DFT results

optB86b-vdW gives 2H-NbS2 (space group P63/mmc) a unit cell volume of 113.8 Å³ and a number of formula units Z of 2.
DFT-PBEsol gives RuCr2 (space group P-3m1, no. 164) (remark: doubtful) a unit cell volume of 73.13 Å³ and a number of formula units Z of 2.
revPBE+D3(BJ) gives Se (selenium) (space group P3_121, no. 152) a unit cell volume of 69.28 Å³ and a number of atoms in the cell of 3.
DFT-r2SCAN predicts that Ag3Na2CsP2 (space group R-3m, no. 166) has a unit cell volume (hexagonal axes, Z = 3) of 591.6 Å³ and a volume per atom of 24.65 Å³.
DFT-r2SCAN gives ScCu4Si2 (space group P42/mnm) a unit cell volume of 189.4 Å³ and a number of atoms in the cell of 14.
DFT-r2SCAN gives TcTiH (space group P4/mmm, no. 123) a unit cell volume (Z = 1) of 32.79 Å³.
r2SCAN+rVV10 predicts that CdZn5MgTe7 (space group Cm, no. 8) has a unit cell volume of 831.2 Å³ and a number of atoms in the cell of 28.
r2SCAN+rVV10 gives In2Pt2Te5 (space group P-3, no. 147) a unit cell volume (72 atoms) of 2177 Å³ and a volume per atom of 30.24 Å³.
DFT (LDA) predicts that Ti4CaSrBa2O12 (space group Imm2, no. 44) has a unit cell volume of 475.1 Å³ and a number of formula units Z of 2.
PET-OMat-S (machine-learned potential) gives Ni2RhCo3Al2 (space group Fmmm, no. 69) a unit cell volume (Z = 4) of 380.9 Å³.
DFT-r2SCAN gives tetragonal tungsten bronze W5K3O15 a unit cell volume of 587.0 Å³ and a number of atoms in the cell of 46.
rev-vdW-DF2 predicts that HfTiSe3Te (space group Cm) has a unit cell volume (12 atoms) of 294.2 Å³.
rev-vdW-DF2 gives Sn2Ge2SeS2Te (space group Pm, no. 6) a unit cell volume (8 atoms) of 207.3 Å³.
DFT-r2SCAN gives CaSr3O4 (space group Pm-3m, no. 221) a unit cell volume of 131.2 Å³ and a number of formula units Z of 1.
DFT-r2SCAN predicts that Pb6Si3C (space group R3m, no. 160) has a unit cell volume (hexagonal axes) of 897.2 Å³ and a number of formula units Z of 3.
PET-MAD-S 1.6 (machine-learned potential) predicts that A15 AuV3 has a unit cell volume (8 atoms) of 113.7 Å³.